DFT results

Q: What does r2SCAN give for the (11-1) surface of TiGeSi in C2/c (remark: on (11−1), nearest to Ge)?
A: The energy of H2O's fragments side by side in r2SCAN is -0.52 eV.